A random solid solution of Al0.367In0.633N (P6_3mc) was studied in r²SCAN, where its volume equals 13.5 Å³/atom.

Within r2SCAN+U, Y2Cu2O5 (Pna21) is found to have a largest altermagnetic splitting of 0.07 eV, a mean altermagnetic splitting of 0.008 eV and a lead of the best altermagnetic order over the best other of 0.2 meV per magnetic atom.

Tb3Ir3Ga8 (Immm) was studied in r²SCAN, where its absorption of a small sphere in water (400 to 700 nm) equals 12 μm²/μm³ and its absorption of a small sphere in water (700 to 1350 nm) equals 5.5 μm²/μm³.

Within r²SCAN, the (0 1 0) surface plane of Cu3OPSe3 (Cm) (outermost layer CuPOSe, subsurface Cu, from the bulk band edges) is found to have a surface ionization energy of 5.21 eV.

Cr6Ge6Tb (Amm2) was studied in r²SCAN, where its states at the Fermi level equals 0.33 per eV per atom.

Within r2SCAN+rVV10, Bi2OSr4 (I4/mmm) is found to have a shear modulus of 29.5 GPa, a Young's modulus of 72.2 GPa, a Poisson ratio of 0.22, a density of 5.97 g/cm³, a hydrostatic bulk modulus of 43.3 GPa and a universal anisotropy index of 0.14.

Within HSE06, pucherite (BiO4V) is found to have a calculated least direct gap of 3.73 eV, a calculated band gap with spin-orbit coupling of 3.49 eV and a calculated least direct gap with spin-orbit coupling of 3.49 eV.

Within r²SCAN, AuCa8Cu2 (Cm) is found to have a states at the Fermi level per eV per atom of its element (Ca 3d) of 0.66, a states at the Fermi level per eV per atom of its element (Cu 3d) of 0.050 and a states at the Fermi level per eV per atom of its element (Au 5d) of 0.040.

Within r²SCAN, BiPt2Sc2 (P4/mbm) is found to have a mean Bader basin volume (Sc) of 10.7 Å³, a mean Bader basin volume (Pt) of 25.3 Å³ and a mean Bader basin volume (Bi) of 27.3 Å³.

Within r²SCAN, CaO12Pt2Sr7 (R32) (for T = 600 K) is found to have a frequency below which heat is carried in 100 nm grains (50%) of 67 cm-1 and a frequency below which heat is carried in 100 nm grains (90%) of 153 cm-1.

An atomically thin sheet of MoSSe3W (Pmc2_1) (1-layer) was studied in LDA (remark: doubtful), where its surface electron affinity equals 4.11 eV.

As4Cd4CsK2Rb (C2/m) was studied in r²SCAN, where its lattice constant a equals 22.64 Å, its lattice constant b equals 4.555 Å, its lattice constant c equals 7.882 Å, its density equals 4.555 g/cm³, its mean distance to the nearest neighbour equals 2.986 Å and its β of the conventional cell equals 110.3 °.